At the PBEsol+DMFT level, NiS4Zr2 (Cm, no. 8) (-4.5% uniaxial strain along [010]) shows a Sommerfeld coefficient of 0.588 mJ/(mol K²).
According to PBEsol+DMFT, C2GeTi4Zn (P-6m2, no. 187) (on the lattice of Ti4C2GeSn) has a Sommerfeld coefficient of 8.920 mJ/(mol K²).